Calculated properties

Formula  Symmetry  Functional  Remark  Result
CdCoO2  P4/mmm, #123  CHGNet 0.3.0 (machine-learned potential)  not the ground state  cell volume 47.34 Å³; number of formula units Z 1
Sc2Pd3Ga2  C2/m, #12  DFT (r2SCAN)  -  volume of the unit cell 239.5 Å³; number of atoms in the cell 14
Ca2Ge3  P4/mbm  DFT (r2SCAN)  -  volume of the unit cell (Z = 2) 229.3 Å³
titanium(III) oxyfluoride (TiOF)  P4/mmm, #123  DFT (r2SCAN)  -  volume of the unit cell 32.10 Å³; number of formula units Z 1
SbAsTe3  C2/m, #12  rVV10  -  cell volume (Z = 4) 653.1 Å³; volume per atom 32.66 Å³
MgZn2O3  P3m1  SevenNet-l3i5 (machine-learned potential)  -  volume of the conventional unit cell 148.2 Å³; number of formula units Z 2
In2BAs3  Cm, #8  DFT (PBEsol)  -  unit cell volume 269.3 Å³; number of formula units Z 2
NaReO3  P2_1/c, #14  DFT (r2SCAN)  -  volume of the conventional unit cell 218.8 Å³; number of atoms in the cell 20
cubic sodium selenoantimonate  I-43m, #217  PET-OMAD-S (machine-learned potential)  -  unit-cell volume (16 atoms) 406.0 Å³
UNS  P4/nmm  r²SCAN+rVV10  -  volume of the conventional unit cell 94.26 Å³; number of atoms in the cell 6
HgMgS2  P3m1, #156  DFT (PBEsol)  -  cell volume V 96.01 Å³; number of atoms in the cell 4; volume per atom 24.00 Å³
alpha-BFO  -  DFT (PBE)  not the ground state; doubtful  unit cell volume (hexagonal axes, 30 atoms) 385.0 Å³; volume per atom 12.83 Å³
CuAgIn2S4  I-4, #82  DFT (PBEsol)  -  volume of the conventional unit cell 355.8 Å³; number of formula units Z 2
Mg2Cd4Se3Te3  P3m1  DFT (LDA)  -  volume of the conventional unit cell (12 atoms) 353.3 Å³
B2 CoFe  Pm-3m, #221  DFT (PBE)  -  unit cell volume 23.17 Å³; number of formula units Z 1
V5Mo  P-3m1, #164  DFT (r2SCAN)  -  unit cell volume (Z = 1) 82.62 Å³
lithium metavanadate (LiVO3)  R3c, #161  r²SCAN+rVV10  -  unit cell volume (hexagonal axes, 30 atoms) 279.3 Å³
PbInO2  R-3m, #166  DFT (LDA)  -  unit-cell volume (hexagonal axes) 192.6 Å³; number of atoms in the cell 12; volume per atom 16.05 Å³
Ni2SSe  R-3m, #166  vdW-DF  -  unit cell volume (hexagonal axes, 12 atoms) 182.8 Å³
PdRuSbTe3  P2_1, #4  r²SCAN+rVV10  -  unit cell volume (Z = 2) 274.4 Å³
laitakarite (Bi4Se2S)  -  DFT (LDA)  -  cell volume (hexagonal axes, Z = 3) 594.5 Å³
Co3Ir2Si5  C2/m, #12  DFT (PBEsol)  -  unit cell volume 237.2 Å³; number of formula units Z 2; volume per atom 11.86 Å³
Mg6PdSb  Amm2  DFT (r2SCAN)  -  cell volume V 336.8 Å³; number of atoms in the cell 16
Ni5Ge  C2/m, #12  DFT (PBEsol)  -  volume of the conventional unit cell 257.9 Å³; number of atoms in the cell 24